Mg3TiIr2 (Fd-3m) by r2SCAN meta-GGA => Ti 3d PDOS at E_F (states/eV/Ti atom) 1.01, Ir 5d PDOS at E_F (states/eV/Ir atom) 0.25
CrVSi4 (C2/m) by r2SCAN meta-GGA => V 3d PDOS at E_F (states/eV/V atom) 1.13, Cr 3d PDOS at E_F (states/eV/Cr atom) 0.88, Si 3p PDOS at E_F (states/eV/Si atom) 0.068
Sr3Zn4In2 (C2/m) by r2SCAN meta-GGA => Sr 4d PDOS at E_F (states/eV/Sr atom) 0.62, Zn 3d PDOS at E_F (states/eV/Zn atom) 0.007, In 5s PDOS at E_F (states/eV/In atom) 0.023, In 5p PDOS at E_F (states/eV/In atom) 0.77
ReLu2B6 (Pbam) by r2SCAN meta-GGA => Lu 5d PDOS at E_F (states/eV/Lu atom) 0.14, Lu 4f PDOS at E_F (states/eV/Lu atom) 0.012, Re 5d PDOS at E_F (states/eV/Re atom) 0.81, B 2p PDOS at E_F (states/eV/B atom) 0.082
TaRhPt2 (P4/mmm) by r2SCAN meta-GGA => Ta 5d PDOS at E_F (states/eV/Ta atom) 0.27, Rh 4d PDOS at E_F (states/eV/Rh atom) 0.20, Pt 5d PDOS at E_F (states/eV/Pt atom) 0.099
Ca2AgGa6Sn (P-4m2) by r2SCAN meta-GGA => Ca 3d PDOS at E_F (states/eV/Ca atom) 0.18, Ag 4d PDOS at E_F (states/eV/Ag atom) 0.046, Ga 4s PDOS at E_F (states/eV/Ga atom) 0.045, Ga 4p PDOS at E_F (states/eV/Ga atom) 0.19, Sn 5s PDOS at E_F (states/eV/Sn atom) 0.045, Sn 5p PDOS at E_F (states/eV/Sn atom) 0.10
AlGa2Pt4Ca (R-3m) by r2SCAN meta-GGA => Ca 3d PDOS at E_F (states/eV/Ca atom) 0.41, Pt 5d PDOS at E_F (states/eV/Pt atom) 0.21, Ga 4s PDOS at E_F (states/eV/Ga atom) 0.056, Ga 4p PDOS at E_F (states/eV/Ga atom) 0.31, Al 3p PDOS at E_F (states/eV/Al atom) 0.21
La5Sb4As (I4/mmm) by r²SCAN+rVV10 => La 5d PDOS at E_F (states/eV/La atom) 0.056, La 4f PDOS at E_F (states/eV/La atom) 0.017, Sb 5s PDOS at E_F (states/eV/Sb atom) 0.00, Sb 5p PDOS at E_F (states/eV/Sb atom) 0.072, As 4s PDOS at E_F (states/eV/As atom) 0.00, As 4p PDOS at E_F (states/eV/As atom) 0.030
CuBaGe2 (R-3m) by r2SCAN meta-GGA => Ba 5d PDOS at E_F (states/eV/Ba atom) 0.46, Cu 3d PDOS at E_F (states/eV/Cu atom) 0.068, Ge 4s PDOS at E_F (states/eV/Ge atom) 0.023, Ge 4p PDOS at E_F (states/eV/Ge atom) 0.25
ZnW4Ta5 (P4/mmm) by r2SCAN meta-GGA => Ta 5d PDOS at E_F (states/eV/Ta atom) 0.52, W 5d PDOS at E_F (states/eV/W atom) 0.69, Zn 3d PDOS at E_F (states/eV/Zn atom) 0.021
MgY3O (Pm-3m) by r2SCAN meta-GGA => Y 4d PDOS at E_F (states/eV/Y atom) 0.71, O 2p PDOS at E_F (states/eV/O atom) 0.021
Pt2MgLaP2 (P-3m1) by r2SCAN meta-GGA => La 5d PDOS at E_F (states/eV/La atom) 0.17, La 4f PDOS at E_F (states/eV/La atom) 0.042, Pt 5d PDOS at E_F (states/eV/Pt atom) 0.18, P 3p PDOS at E_F (states/eV/P atom) 0.22
Ca2MgIr4Sn3 (P-4m2) by r2SCAN meta-GGA => Ca 3d PDOS at E_F (states/eV/Ca atom) 0.24, Ir 5d PDOS at E_F (states/eV/Ir atom) 0.42, Sn 5s PDOS at E_F (states/eV/Sn atom) 0.064, Sn 5p PDOS at E_F (states/eV/Sn atom) 0.34
ScZrSb2 (I41/amd) by r²SCAN+rVV10 => Sc 3d PDOS at E_F (states/eV/Sc atom) 0.46, Zr 4d PDOS at E_F (states/eV/Zr atom) 1.12, Sb 5s PDOS at E_F (states/eV/Sb atom) 0.006, Sb 5p PDOS at E_F (states/eV/Sb atom) 0.11
Mo4V5Nb2 (P-1) by r2SCAN meta-GGA => Nb 4d PDOS at E_F (states/eV/Nb atom) 0.71, V 3d PDOS at E_F (states/eV/V atom) 1.18, Mo 4d PDOS at E_F (states/eV/Mo atom) 0.49
Al4U (Imma) by r2SCAN meta-GGA => U 6d PDOS at E_F (states/eV/U atom) 0.33, U 5f PDOS at E_F (states/eV/U atom) 0.61, Al 3p PDOS at E_F (states/eV/Al atom) 0.14
Ga6Sm (P4/nbm) by r2SCAN meta-GGA => Sm 5d PDOS at E_F (states/eV/Sm atom) 0.23, Ga 4s PDOS at E_F (states/eV/Ga atom) 0.025, Ga 4p PDOS at E_F (states/eV/Ga atom) 0.070
U2NaSe6 (Immm) by r²SCAN+rVV10 => U 6d PDOS at E_F (states/eV/U atom) 0.014, U 5f PDOS at E_F (states/eV/U atom) 0.28, Se 4p PDOS at E_F (states/eV/Se atom) 0.081
VTi3La2O10 (C222) by r²SCAN+U => La 5d PDOS at E_F (states/eV/La atom) 0.016, La 4f PDOS at E_F (states/eV/La atom) 0.016, Ti 3d PDOS at E_F (states/eV/Ti atom) 0.30, V 3d PDOS at E_F (states/eV/V atom) 0.11, O 2p PDOS at E_F (states/eV/O atom) 0.010
Ba2CaBiO6 (R-3) by r2SCAN meta-GGA => Ba 5d PDOS at E_F (states/eV/Ba atom) 0.061, Ca 3d PDOS at E_F (states/eV/Ca atom) 0.024, Bi 6s PDOS at E_F (states/eV/Bi atom) 0.001, Bi 6p PDOS at E_F (states/eV/Bi atom) 0.009, O 2p PDOS at E_F (states/eV/O atom) 0.95
NiCaSi2 (P63/mmc) by r2SCAN meta-GGA => Ca 3d PDOS at E_F (states/eV/Ca atom) 0.28, Ni 3d PDOS at E_F (states/eV/Ni atom) 0.26, Si 3p PDOS at E_F (states/eV/Si atom) 0.26
Ni3Cr4Zr2C3 (C2/c) by r2SCAN meta-GGA => Zr 4d PDOS at E_F (states/eV/Zr atom) 0.44, Cr 3d PDOS at E_F (states/eV/Cr atom) 0.83, Ni 3d PDOS at E_F (states/eV/Ni atom) 0.55, C 2p PDOS at E_F (states/eV/C atom) 0.14
Zr2TaFe8Al (R3m) by r2SCAN meta-GGA => Zr 4d PDOS at E_F (states/eV/Zr atom) 0.40, Ta 5d PDOS at E_F (states/eV/Ta atom) 0.63, Fe 3d PDOS at E_F (states/eV/Fe atom) 0.47, Al 3p PDOS at E_F (states/eV/Al atom) 0.33
Al17Fe4Yb5Si6 (P4/mmm) by r2SCAN meta-GGA => Yb 5d PDOS at E_F (states/eV/Yb atom) 0.33, Yb 4f PDOS at E_F (states/eV/Yb atom) 0.65, Fe 3d PDOS at E_F (states/eV/Fe atom) 0.61, Al 3p PDOS at E_F (states/eV/Al atom) 0.18, Si 3p PDOS at E_F (states/eV/Si atom) 0.18
AgMg4Ba5 (P4/mmm) by r2SCAN meta-GGA => Ba 5d PDOS at E_F (states/eV/Ba atom) 1.18, Ag 4d PDOS at E_F (states/eV/Ag atom) 0.032
AlFeMn2 (Imm2) by r2SCAN meta-GGA => Mn 3d PDOS at E_F (states/eV/Mn atom) 0.38, Fe 3d PDOS at E_F (states/eV/Fe atom) 0.53, Al 3p PDOS at E_F (states/eV/Al atom) 0.21
Zn3Sr2Ge (Fmmm) by r2SCAN meta-GGA => Sr 4d PDOS at E_F (states/eV/Sr atom) 0.53, Zn 3d PDOS at E_F (states/eV/Zn atom) 0.006, Ge 4s PDOS at E_F (states/eV/Ge atom) 0.020, Ge 4p PDOS at E_F (states/eV/Ge atom) 0.42
Ba8SnGe2 (C2/m) by r2SCAN meta-GGA => Ba 5d PDOS at E_F (states/eV/Ba atom) 0.40, Sn 5s PDOS at E_F (states/eV/Sn atom) 0.014, Sn 5p PDOS at E_F (states/eV/Sn atom) 0.17, Ge 4s PDOS at E_F (states/eV/Ge atom) 0.017, Ge 4p PDOS at E_F (states/eV/Ge atom) 0.078
CoZrAs (Pnma) by r2SCAN meta-GGA => Zr 4d PDOS at E_F (states/eV/Zr atom) 0.19, Co 3d PDOS at E_F (states/eV/Co atom) 0.33, As 4s PDOS at E_F (states/eV/As atom) 0.002, As 4p PDOS at E_F (states/eV/As atom) 0.033
GaTaSc (P4/nmm) by r2SCAN meta-GGA => Sc 3d PDOS at E_F (states/eV/Sc atom) 0.31, Ta 5d PDOS at E_F (states/eV/Ta atom) 0.46, Ga 4s PDOS at E_F (states/eV/Ga atom) 0.008, Ga 4p PDOS at E_F (states/eV/Ga atom) 0.19
Sn4MoTi (I4/mcm) by r2SCAN meta-GGA => Ti 3d PDOS at E_F (states/eV/Ti atom) 0.77, Mo 4d PDOS at E_F (states/eV/Mo atom) 0.46, Sn 5s PDOS at E_F (states/eV/Sn atom) 0.019, Sn 5p PDOS at E_F (states/eV/Sn atom) 0.13
PdPt2Al2 (P4/mbm) by r2SCAN meta-GGA => Pd 4d PDOS at E_F (states/eV/Pd atom) 0.34, Pt 5d PDOS at E_F (states/eV/Pt atom) 0.21, Al 3p PDOS at E_F (states/eV/Al atom) 0.30